Calculated properties

At the r2SCAN with spin–orbit coupling level, AgSnAsTe3 (space group P21/m) (remark: The undoped crystal's own electrons and holes change the coefficient by 10 μV/K or more up to 10¹⁹ per cm³ at 600 K and up to 10²⁰ at 900 K, and the second set's often at heavier doping and lower temperature too. Those values, of which some even have their sign reversed, hang on the gap, and on giving electrons and holes the same relaxation time. r2SCAN usually makes a gap too narrow. HSE06 gives these bands a gap of 0.54 eV) shows an intrinsic carrier density at 300 K of 3e+16 cm⁻³, an intrinsic carrier density at 600 K of 4.1e+18 cm⁻³ and an intrinsic carrier density at 900 K of 2.7e+19 cm⁻³.
According to r²SCAN, Co5Nb (space group F-43m, #216) has a lightness in the CIE L*a*b* color space of 79, an a* coordinate in CIELAB color space of 1, a b* of 0.00 and a C* of 1.
According to r2SCAN+U, KMnHP3O10 (space group C2/c) has an energy above the convex hull of 0.0 meV/atom and a calculated density of 2.66 g/cc.
At the rMS-RPBEl level, PdHF6 (space group C2/m) (remark: doubtful: it includes the strain energy of another functional's geometry) shows a formation energy of -0.9 eV/atom.
According to r²SCAN, stannite-type Cu2GeSe4Zn has a direction-averaged coefficient of linear thermal expansion (CLTE) at 300 K of 10.1 10⁻⁶/K, an average linear thermal expansion coefficient between 300 and 1000 K of 10.7 10⁻⁶/K, a direction-averaged linear thermal expansivity at 300 K from a full quasi-harmonic calculation of 10.7 10⁻⁶/K, a thermal expansivity due to electrons of 0.1 10⁻⁶/K, a Gruneisen constant at 300 K of 1.12 and a thermal pressure slope αV·KT at 300 K of 2.0 MPa/K.
At the r2SCAN+rVV10 level, a film of cubic Au(100) on tetragonal Ag2BaGeS4(001) (remark: this method failed a lab check: work of separation) shows a work per unit area to separate the interface into two free surfaces of 1.05 J m⁻².
At the PBEsol level, Ga3Al2P3Sb2 (space group Imm2) (-3% biaxial strain in the (001) plane, other dimensions held) shows a ΔE vs. the undeformed cell of 22.39 meV/atom and a direction-averaged in-plane stress σip (positive for tension) of -5.487 GPa.
At the PET-MAD-S 1.6 (machine-learned potential) level, CsF6LiZr (space group P312, #149) (+1.5% biaxial strain parallel to (0001)) shows a ΔE vs. the undeformed cell of 1.270 meV/atom and a direction-averaged in-plane stress σip (positive for tension) of 0.721 GPa.
According to r²SCAN, Ca3Si4Y3 (space group Amm2, #38) has a 44 component of the elastic stiffness tensor in Voigt notation of 42.2 GPa, a 55 component of the elastic stiffness tensor in Voigt notation of 50.2 GPa and a 66 component of the elastic stiffness tensor in Voigt notation of 53.2 GPa.
At the r2SCAN+rVV10 level, Pm-3m ScAl3(111) on Pm-3m NbIr3(111) shows a work per unit area to separate the interface into two free surfaces of 4.98 J m⁻², a closest atomic contact across the interface of 2.67 angstrom and a contact potential difference Φ(ScAl3) − Φ(NbIr3) of -0.91 eV.
According to r²SCAN, Cl3Gd2N (110) (space group Pbcn, #60) (terminated by half a layer of Cl over Cl, pattern: 2 of 2 that end so) has a change in distance of the outermost Cl atoms from the slab midplane on relaxation of -0.22 angstrom.
According to r²SCAN, Mg2NaO10V3 (space group P-1, #2) has an incompressibility of 78 GPa.
At the r²SCAN level, N3ScZr2 (space group P-3m1, #164) shows a modulus of elasticity in shear of 169 GPa, a tensile modulus of 412 GPa, a ν of 0.22, a calculated density of 6.30 g/cc, a bulk modulus −V(∂P/∂V) of 246 GPa and a universal anisotropy factor AU of 0.06.
At the TASK level, NaHS (space group Pmc21) shows an electron band mass of 0.63 m₀.
According to r²SCAN, Ti3MoGa2 (space group Cmmm) has a modulus of elasticity in shear of 73.1 GPa, a tensile modulus of 188 GPa, a ν of 0.29, a calculated density of 6.73 g/cc, a bulk modulus −V(∂P/∂V) of 149 GPa and a universal anisotropy factor AU of 0.82.
According to r²SCAN, Mn4Pt15Ga (space group P4/mmm) has a N(EF) including spin-orbit coupling of 0.73 per eV per atom.
At the r²SCAN level, PtSiZr (space group F-43m, #216) shows a formation energy of -1.1 eV/atom.
According to r2SCAN+SOC, a neutral Cu monovacancy in Cu2In3 (space group P-3m1, #164) (supercell of 30 atoms) has an electronic density of states near the Fermi level (within about 0.4 eV) of 0.340 states/eV per atom.
At the PBEsol level, BeIr3MoSi2 (space group Pnma, #62) shows a volume per atom of 13 Å³ per atom.
According to r²SCAN, AgAuCa (space group C2/m, #12) has an intensity reflection coefficient at 450 nm of 63 %, an intensity reflection coefficient at 550 nm of 65 %, an intensity reflection coefficient at 633 nm of 58 % and an intensity reflection coefficient at 650 nm of 57 %.
According to r²SCAN, ordered Ga0.25Al0.75N (space group Pm, #6) (remark: signs depend on the cell's orientation) has an ionic contribution to the Pockels coefficient r11 of 1.43 pm/V, an ionic contribution to the Pockels coefficient r31 of -0.74 pm/V, an ionic contribution to the Pockels coefficient r21 of -0.72 pm/V, an ionic contribution to the Pockels coefficient r62 of -0.48 pm/V, an ionic contribution to the Pockels coefficient r53 of -0.49 pm/V and an ionic contribution to the Pockels coefficient r23 of 0.05 pm/V.
According to r²SCAN, FeRh6Ti5 (space group Immm, #71) has an average Bader charge of Ti of 1.47 e, an average Bader charge of Fe of 0.16 e and an average Bader charge of Rh of -1.26 e.
According to r²SCAN, Ni4Zn3Ga2 (space group C2/m) has a 11 component of the elastic stiffness tensor in Voigt notation of 249 GPa, a 12 component of the elastic stiffness tensor in Voigt notation of 144 GPa, a 13 component of the elastic stiffness tensor in Voigt notation of 99.1 GPa, a 22 component of the elastic stiffness tensor in Voigt notation of 245 GPa, a 23 component of the elastic stiffness tensor in Voigt notation of 105 GPa and a 33 component of the elastic stiffness tensor in Voigt notation of 251 GPa.
According to r2SCAN with HSE06 band edges, a C monovacancy in Al4CO4 (space group Cmc21, #36) (remark: further charges may be stable) has a zero-phonon energy for electron capture at a centre of charge +2 of 2.87 eV, a Franck–Condon relaxation energy on electron trapping by the +2 charge state of 1.15 eV, a ⟨ħω⟩ (e⁻ capture, initial q = +2) of 63 meV, a Huang–Rhys factor S (lower bound, electron capture, q = +2) of 18.2, a classical electron capture barrier for charge state +2 of 0.64 eV and a peak photon energy emitted if electron capture by the +2 charge state is radiative of 1.71 eV.
At the r2SCAN+U and HSE06 level, NaMoP2O7 (space group P21/c) shows a static dielectric constant κ of 7.
At the r2SCAN+rVV10 level, a film of trigonal Ge2Sb2Te5(0001) on monoclinic Lu2Si2O7(010) shows a work per unit area to separate the interface into two free surfaces of 0.44 J m⁻², a closest atomic contact across the interface of 3.03 angstrom and an interface dipole of 0.26 eV.
At the PBEsol level, Li8WSe3O16 (space group P2) shows a wavenumber of the lowest-lying optical phonon at the Brillouin zone centre (negative if imaginary) of 70.65 1/cm, a threshold energy for strong absorption (10 per micrometer) of 3.008 eV, a reflectivity R(λ = 589 nm) of 14.28 %, a real part of the complex refractive index at 589 nm of 2.215, an extinction coefficient k at 589 nm of 0.000 and a real part of the complex refractive index at 193 nm of 1.971.
At the r²SCAN level, alpha-O2Te (space group P41212, #92) shows a static dielectric constant κ of 21. Experimentally, it has a static permittivity of 23.4 (single crystal, 298 K).
At the r2SCAN with HSE06 band edges level, O-site Cl in I3NdO9 (space group P21/c, #14) (Wyckoff position 4e at (0.33, 0.59, 0.88)) (remark: further charges may be stable; 4f levels left out) shows an ε(1+/1−) − Ev of 2.55 eV and an Ec − ε(1+/1−) of 2.36 eV.
According to r2SCAN+U, CoO4Sb (space group Cmmm, #65) has a 44 component of the elastic stiffness tensor in Voigt notation of 137 GPa, a 55 component of the elastic stiffness tensor in Voigt notation of 148 GPa and a 66 component of the elastic stiffness tensor in Voigt notation of 52.9 GPa.
At the r²SCAN level, Ag2Ca2Si (space group Immm, #71) shows an ε2 at 3 eV excluding the intraband (Drude) term of 7.1 and an ε2 at 5 eV excluding the intraband (Drude) term of 5.0.
At the r2SCAN+rVV10 level, B12Mg (210) (space group Fm-3m, #225) (remark: perhaps lowered by a distortion) shows a surface formation energy of 2.5 J m⁻².